Computed values

## FeCo2Pt5 (Cm)
EAM (force field) results
unit cell volume: 428.4 Å³
number of atoms in the cell: 32

## PZn2 (Fm-3m)
DFT-PBEsol results
unit cell volume: 201.3 Å³
number of formula units Z: 4

## O8SbTaY2 (P2)
MACE-MPA-0+D3(BJ) (machine-learned potential) results
unit cell volume (12 atoms): 151.5 Å³

## O6Sc3Y (P3m1)
DFT-PBEsol results
unit cell volume (10 atoms): 114.3 Å³

## TaAgGa (P4/nmm)
DFT-PBEsol results
unit cell volume (6 atoms): 100.3 Å³

## CaF6Sn (P4_2/m)
rev-vdW-DF2 results
unit cell volume: 215.5 Å³
number of formula units Z: 2

## NbPb2Ru3V (R3m)
PET-OMAD-S (machine-learned potential) results
unit cell volume (hexagonal axes): 362.7 Å³
number of formula units Z: 3
volume per atom: 17.27 Å³

## AsNbSe4 (Cmmm)
DFT-PBEsol results
unit cell volume (12 atoms): 293.8 Å³
volume per atom: 24.48 Å³

## Ti3Sb2(PO4)6 (R3)
DFT-r2SCAN results
unit cell volume (hexagonal axes, 105 atoms): 1395 Å³

## F6NaPb2Rb (P4/mmm)
SevenNet-l3i5 (machine-learned potential) results
remark: doubtful: it relaxed to a cell whose proportions differ from the given one's by over 8%
unit cell volume (10 atoms): 223.1 Å³
volume per atom: 22.31 Å³

## Fe5Pt6Co (Cmmm)
PET-OMat-S (machine-learned potential) results
unit cell volume (24 atoms): 333.9 Å³
volume per atom: 13.91 Å³

## BaBiN3 (Pm-3m)
HSE12 results
unit cell volume: 81.31 Å³
number of formula units Z: 1

## C10H20MgO12 (P-1)
r2SCAN+D3(BJ) results
unit cell volume: 358.5 Å³
number of formula units Z: 1
volume per atom: 8.337 Å³

## Al5O3P3 (Pmm2)
SevenNet-0 (machine-learned potential) results
unit cell volume (Z = 1): 201.4 Å³

## LiMnNbO4 (Imma)
MACE-MPA-0 (machine-learned potential) results
remark: not the ground state
unit cell volume (28 atoms): 359.2 Å³

## N4O9Si6Sr3 (P3)
DFT-r2SCAN results
unit cell volume: 288.0 Å³
number of formula units Z: 1

## MgLu2S3 (P-3m1)
DFT-PBEsol results
unit cell volume: 110.4 Å³
number of atoms in the cell: 6

## Al4As5BiIn2 (P3m1)
AM05 results
unit cell volume (Z = 1): 313.7 Å³
volume per atom: 26.14 Å³

## ε-cobalt monosilicide
SevenNet-l3i5 (machine-learned potential) results
unit cell volume (8 atoms): 87.00 Å³

## C3Hf2Nb2 (R-3m)
DFT-PBEsol results
unit cell volume (hexagonal axes, Z = 3): 271.1 Å³

## LaNOSr (R3m)
DFT-r2SCAN results
unit cell volume (hexagonal axes, Z = 3): 217.7 Å³

## FeGa4La2Ni (Amm2)
PET-OMat-S (machine-learned potential) results
unit cell volume: 324.6 Å³
number of atoms in the cell: 16
volume per atom: 20.29 Å³

## Cs2PtI2Br2 (Pmm2)
r2SCAN0 results
unit cell volume (Z = 1): 326.5 Å³
volume per atom: 46.65 Å³

## AgCuSn (R-3m)
DFT-r2SCAN results
unit cell volume (hexagonal axes, Z = 6): 347.4 Å³

## SSeTi (Cm)
r2SCAN+D3(BJ) results
unit cell volume: 248.1 Å³
number of atoms in the cell: 12

## Cs3Sn3SrTl (Cc)
DFT-r2SCAN results
unit cell volume (Z = 4): 1449 Å³
volume per atom: 45.28 Å³

## AgIn8Ni3 (P422)
SevenNet-0 (machine-learned potential) results
unit cell volume: 242.9 Å³
number of formula units Z: 1
volume per atom: 20.24 Å³

## AlInN2 (Pmmn)
MACE-MPA-0 (machine-learned potential) results
unit cell volume: 86.19 Å³
number of formula units Z: 2
volume per atom: 10.77 Å³

## SnGeTe2 (Fd-3m)
DFT (LDA) results
unit cell volume: 1786 Å³
number of formula units Z: 16
volume per atom: 27.91 Å³

## PbSeSnTe (Pm)
r2SCAN+rVV10 results
unit cell volume: 249.6 Å³
number of formula units Z: 2

## CdHg3Te4 (P-43m)
Stillinger-Weber (force field) results
unit cell volume (8 atoms): 270.2 Å³

## IrKO6Rb2 (Fm-3m)
DFT-r2SCAN results
unit cell volume (Z = 4): 695.4 Å³
volume per atom: 17.39 Å³